Computed values

At the DFT-r2SCAN level, melt-quenched amorphous Mo$_{77}$Cu$_{23}$ (remark: a learned potential made the glass; some cells are partly ordered; this method failed its lab check) shows a κ$_{e}$ + κ$_{L}$ at 100 K of 2.70 W/(m·K), a κ$_{e}$ + κ$_{L}$ at 150 K of 3.86 W/(m·K), a κ$_{e}$ + κ$_{L}$ at 200 K of 4.96 W/(m·K), a κ$_{e}$ + κ$_{L}$ at 250 K of 6.04 W/(m·K), a κ$_{e}$ + κ$_{L}$ at 400 K of 9.26 W/(m·K) and a κ$_{e}$ + κ$_{L}$ at 500 K of 11.4 W/(m·K).
According to r²SCAN+rVV10, MgZnTe2 (Pmn21) has a Zn 3d electron count per atom (filled states) of 10, a normalized first moment of the occupied Zn 3d projected density of states about the VBM of -6.54 eV, a Te 5s electron count per atom (filled states) of 1.9, a normalized first moment of the occupied Te 5s projected density of states about the VBM of -10.56 eV, a Te 5p electron count per atom (filled states) of 5.2 and a normalized first moment of the occupied Te 5p projected density of states about the VBM of -1.91 eV.